According to r2SCAN+rVV10, Cu7Bi8AgO8Se2S6 (C2) has a unit cell volume (Z = 2) of 1048 Å³.

At the r2SCAN level, ZnCo2Sc5 (I4/mcm) shows a volume of the conventional unit cell of 599.7 Å³ and a number of atoms in the cell of 32.

At the PBEsol+D3 level, La2MgPbO5 (Immm) shows a volume of the conventional unit cell of 267.7 Å³ and a number of formula units Z of 2.

At the r2SCAN level, B-tantalum pentoxide shows a unit-cell volume of 336.8 Å³ and a number of atoms in the cell of 28.

At the PBEsol level, Sn4PbS5 (I4/mmm) shows a unit-cell volume of 481.8 Å³, a number of formula units Z of 2 and a volume per atom of 24.09 Å³.

At the PBEsol level, Ru3Nb5 (P4/mmm) shows a conventional cell volume of 128.1 Å³ and a number of atoms in the cell of 8.

According to r2SCAN, Mn4FeNi15 (P4/mmm) has a volume of the conventional unit cell (Z = 1) of 222.0 Å³.

At the r2SCAN level, CsMg4SbP2 (P4/mmm) shows a unit cell volume (8 atoms) of 221.7 Å³.

At the r2SCAN+U level, Ti6CCl12 (P1) shows a volume of the unit cell (Z = 1) of 402.4 Å³ and a volume per atom of 21.18 Å³.

At the EAM (force field) level, Co3Ni2Cu (P-3m1) shows a unit cell volume of 67.05 Å³ and a number of formula units Z of 1.

According to r2SCAN, LiCoV4O8 (F-43m) has a unit cell volume of 567.8 Å³ and a number of formula units Z of 4.

At the rVV10 level, VSTe (P3m1) shows a conventional cell volume (6 atoms) of 137.3 Å³ and a volume per atom of 22.88 Å³.

At the r2SCAN level, ZnNi2O4 (I41/amd) shows a unit cell volume (28 atoms) of 274.1 Å³.

According to r2SCAN, ordered CdSe0.2S0.8 (R3m) has a cell volume (hexagonal axes, 30 atoms) of 781.5 Å³.

At the GFN1-xTB (tight binding) level, Mo2WS6 (Cm) (remark: doubtful: it relaxed to a cell whose proportions differ from the given one's by over 8%) shows a unit cell volume (18 atoms) of 312.0 Å³.

At the revPBE+D3 level, gamma'-MoC (P63/mmc) shows a unit cell volume of 81.20 Å³ and a number of atoms in the cell of 8.

At the r2SCAN+rVV10 level, Pt3SnMoSe10 (P3m1) shows a unit-cell volume of 334.5 Å³ and a number of atoms in the cell of 15.

At the r2SCAN level, NiRuF6 (P312) shows a conventional cell volume (Z = 1) of 92.51 Å³.

At the r2SCAN+rVV10 level, V3Sb2 (P2_1/m) shows a unit cell volume of 180.7 Å³, a number of formula units Z of 2 and a volume per atom of 18.07 Å³.

According to PBEsol, CaTi2SnO6 (Fm-3m) has a unit-cell volume (40 atoms) of 463.6 Å³ and a volume per atom of 11.59 Å³.

According to HSE06, HfSn3O8 (P2) has a volume of the conventional unit cell (Z = 1) of 142.9 Å³.

At the r2SCAN level, GeSiO4 (P2_1) shows a unit cell volume of 184.7 Å³ and a number of formula units Z of 2.

At the PBEsol level, GaSc2P (R-3m) shows a unit cell volume (hexagonal axes, Z = 3) of 233.0 Å³ and a volume per atom of 19.42 Å³.

At the PBEsol level, Al2Sc5N7 (R-3m) shows a unit cell volume (hexagonal axes) of 434.2 Å³, a number of formula units Z of 3 and a volume per atom of 10.34 Å³.